DFT results

When the cerium molybdenum carbide Ce₂Mo₂C₃ (space group C2/m, No. 12) is calculated with r2SCAN meta-GGA, the total spin moment is 0.00 μB per formula unit.
We ran r2SCAN meta-GGA on the dysprosium manganese silicide DyMnSi (space group Pnma, No. 62) (remark: 4f moments left out) and found that its total spin moment is 0.00 μB per formula unit.
We ran r2SCAN meta-GGA on AgCrSnSe2S2 (space group Imm2) and found that its total spin moment is 0.00 μB per formula unit.
When intermetallic Mn₂CoGa (space group Ama2, No. 40) is calculated with r2SCAN meta-GGA, the total spin moment is 0.00 μB per formula unit.
We ran AK13 on HFeO₂ (space group P1, No. 1) and found that its total spin moment is 0.00 μB per formula unit.
When Ca₅Ir₉B₂Sb₂ (space group P6̄m2, No. 187) is calculated with r2SCAN meta-GGA, the total spin moment is 0.00 μB per formula unit.
We ran DFT (PBEsol) on intermetallic NiZn (space group Pmma, No. 51) and found that its total spin moment is 0.00 μB per formula unit.
We ran r2SCAN+rVV10 on NaMoAs2 (space group P-6m2) and found that its total spin moment is 0.00 μB per formula unit.
We ran DFT (PBEsol) on Suzuki-type Na₆MnCl₈ (remark: other calculations of this phase find no net moment) and found that its total spin moment is 5.00 μB per formula unit.
We ran r2SCAN meta-GGA on the lanthanum copper germanide La₂CuGe₆ (space group Amm2, No. 38) and found that its total spin moment is 0.00 μB per formula unit.
We ran r2SCAN meta-GGA on Ca₂MgSc₂HfO₈ (space group P2₁/c, No. 14) and found that its total spin moment is 0.00 μB per formula unit.
We ran r2SCAN+U on Sr7Cu16PdO24 (space group Pmm2) and found that its total spin moment is 0.00 μB per formula unit.